Simulation summary

compound & space group & method & result \\
\hline
C7H8OS2 & Pca21 & r2SCAN+rVV10 & nearest neighbours (C–H) 1.08 Å; nearest neighbours (O–S) 1.49 Å; nearest neighbours (C–S) 1.85 Å \\
Pt$_{2}$Sn & No. 139 & r2SCAN & nearest neighbours (Pt–Sn) 2.71 Å \\
CoO$_{2}$ & No. 60 & r2SCAN+U & nearest neighbours (Co–O) 1.85 Å \\
La$_{2}$Ru$_{3}$ & No. 43 & r2SCAN & nearest neighbours (Ru–Ru) 2.44 Å; nearest neighbours (La–Ru) 2.84 Å \\
AgInY$_{2}$ & No. 225 & r2SCAN & nearest neighbours (Y–Ag) 3.21 Å; nearest neighbours (Y–In) 3.21 Å \\
Br$_{7}$Li$_{3}$Pb$_{2}$ & No. 36 & r2SCAN+rVV10 & nearest neighbours (Li–Br) 2.47 Å; nearest neighbours (Pb–Br) 2.93 Å \\
Nb$_{5}$NiRu$_{6}$ & No. 71 & r2SCAN & nearest neighbours (Nb–Ru) 2.57 Å; nearest neighbours (Ni–Ru) 2.77 Å \\
LaMoN$_{3}$ & No. 11 & r2SCAN & nearest neighbours (Mo–N) 1.77 Å; nearest neighbours (La–N) 2.45 Å \\
BrSbSe & No. 62 & r2SCAN+rVV10 & nearest neighbours (Sb–Se) 2.64 Å; nearest neighbours (Sb–Br) 2.95 Å \\
Ir$_{2}$RhSc$_{3}$Sn$_{3}$ & No. 189 & r2SCAN & nearest neighbours (Rh–Sn) 2.68 Å; nearest neighbours (Ir–Sn) 2.76 Å; nearest neighbours (Sc–Ir) 2.87 Å \\
B$_{6}$Co$_{12}$La & No. 166 & r2SCAN & nearest neighbours (Co–B) 2.02 Å; nearest neighbours (La–B) 3.06 Å \\
BaCoF$_{6}$Sr & No. 163 & r2SCAN+U & nearest neighbours (Co–F) 2.06 Å; nearest neighbours (Sr–F) 2.40 Å; nearest neighbours (Ba–F) 2.61 Å \\
Hf$_{3}$Mn$_{4}$Si$_{4}$ & No. 71 & r2SCAN & nearest neighbours (Mn–Si) 2.38 Å; nearest neighbours (Hf–Si) 2.78 Å \\
ordered ZrGe$_{0.5}$Si$_{0.5}$ & No. 38 & r2SCAN & nearest neighbours (Ge–Si) 2.52 Å; nearest neighbours (Zr–Si) 2.72 Å \\
Al$_{2}$C$_{2}$Cr$_{3}$Ta & No. 156 & r2SCAN & nearest neighbours (Cr–C) 1.99 Å; nearest neighbours (Ta–C) 2.17 Å; nearest neighbours (Cr–Al) 2.67 Å \\
BiNpO$_{6}$Rb$_{2}$ & No. 225 & r2SCAN & nearest neighbours (Np–O) 2.02 Å; nearest neighbours (Bi–O) 2.34 Å; nearest neighbours (Rb–O) 3.09 Å \\
Cs3LaF7 & Cm & r2SCAN & nearest neighbours (F–F) 2.31 Å; nearest neighbours (La–F) 2.31 Å; nearest neighbours (Cs–F) 2.89 Å \\
ZnV2O6 & C2/c & r2SCAN & nearest neighbours (V–O) 1.70 Å; nearest neighbours (Zn–O) 2.09 Å \\
Br$_{6}$GdKNa$_{2}$ & No. 146 & r2SCAN+rVV10 & nearest neighbours (Gd–Br) 2.81 Å; nearest neighbours (Na–Br) 2.90 Å; nearest neighbours (K–Br) 3.17 Å \\
C$_{20}$H$_{24}$Br$_{2}$N$_{8}$O$_{6}$S$_{2}$ & No. 2 & r2SCAN+rVV10 & nearest neighbours (H–N) 1.01 Å; nearest neighbours (C–H) 1.08 Å; nearest neighbours (N–N) 1.26 Å; nearest neighbours (C–N) 1.33 Å; nearest neighbours (C–C) 1.38 Å; nearest neighbours (O–S) 1.46 Å \\
Ca$_{2}$Pd$_{4}$ScSn$_{3}$ & No. 115 & r2SCAN & nearest neighbours (Pd–Sn) 2.60 Å; nearest neighbours (Sc–Pd) 2.72 Å; nearest neighbours (Ca–Sn) 3.37 Å \\
CrNa$_{2}$Se$_{4}$V & No. 10 & r2SCAN & nearest neighbours (Cr–Se) 2.57 Å; nearest neighbours (V–Se) 2.59 Å; nearest neighbours (Na–Se) 2.94 Å \\
LaY2Au & Pnma & r2SCAN & nearest neighbours (Y–Au) 2.92 Å; nearest neighbours (La–Au) 3.02 Å \\
GaMgScSn & No. 47 & r2SCAN & nearest neighbours (Mg–Sn) 3.03 Å; nearest neighbours (Sc–Ga) 3.03 Å \\
InTaSe2 & P-6m2 & r2SCAN & nearest neighbours (Ta–Se) 2.60 Å; nearest neighbours (In–Se) 3.38 Å \\
Y2Pd3 & Immm & r2SCAN & nearest neighbours (Pd–Pd) 2.69 Å; nearest neighbours (Y–Pd) 2.89 Å \\
PtGe & C2/m & r2SCAN & nearest neighbours (Pt–Ge) 2.51 Å \\
Rh$_{4}$Sn$_{5}$ & No. 69 & r2SCAN & nearest neighbours (Rh–Sn) 2.63 Å \\
F$_{6}$GaTi & No. 2 & r2SCAN+U & nearest neighbours (Ga–F) 1.88 Å; nearest neighbours (Ti–F) 1.95 Å \\
GaHf$_{4}$S$_{8}$ & No. 166 & r2SCAN & nearest neighbours (Hf–S) 2.54 Å; nearest neighbours (Ga–S) 2.91 Å \\
LaZn$_{2}$ & No. 189 & r2SCAN & nearest neighbours (Zn–Zn) 2.77 Å; nearest neighbours (La–Zn) 3.04 Å \\
GeLa$_{3}$Pt$_{8}$ & No. 160 & r2SCAN & nearest neighbours (Pt–Ge) 2.49 Å; nearest neighbours (Pt–Pt) 2.68 Å; nearest neighbours (La–Pt) 3.00 Å \\